Simulation summary

formula; symmetry; functional; result
In2GaTe3; C2/m; DFT-r2SCAN; "unit-cell volume 689.8 Å³; number of atoms in the cell 24; volume per atom 28.74 Å³"
Mn7Rh2; C2/m; DFT-r2SCAN; "unit-cell volume 255.2 Å³; number of atoms in the cell 18"
ScClI2; C2/m; vdW-DF3-opt1; unit cell volume (Z = 4) 548.5 Å³
HfWO5; I4mm; DFT-PBE; "conventional cell volume 267.4 Å³; number of formula units Z 2"
CdSnO2; P4mm; rev-vdW-DF2; "volume of the unit cell 69.61 Å³; number of formula units Z 1; volume per atom 17.40 Å³"
NaSbTe2; R-3m; DFT (LDA); "volume of the conventional unit cell (hexagonal axes) 357.3 Å³; number of atoms in the cell 12; volume per atom 29.77 Å³"
NiAs-type BeTe; -; SCAN; "conventional cell volume 76.38 Å³; number of formula units Z 2; volume per atom 19.10 Å³"
Au3Cu4; Fmmm; EAM (force field); conventional cell volume (28 atoms) 397.5 Å³
ScGeNO2; Imma; TM; "unit cell volume (20 atoms) 202.8 Å³; volume per atom 10.14 Å³"
CoSn; P6/mmm; DFT-r2SCAN; cell volume V (6 atoms) 99.96 Å³
BaLuTe2F; P4/mmm; PET-MAD-S 1.6 (machine-learned potential); unit cell volume (5 atoms) 152.4 Å³
In7Pb5; Pmm2; DFT-r2SCAN; unit cell volume (12 atoms) 343.1 Å³
Bi4PO4Cl; C2/m; DFT-PBE; "cell volume 389.6 Å³; number of formula units Z 2"
Cs2SrCdSb2; P-4m2; PET-OMAD-S (machine-learned potential); "unit-cell volume 238.2 Å³; number of formula units Z 1"
K2PdBr4; P4/mmm; DFT-r2SCAN; unit cell volume (Z = 1) 238.1 Å³
Ag2SnS2Te; Cmc21; DFT-PBEsol; "unit cell volume 628.7 Å³; number of formula units Z 4"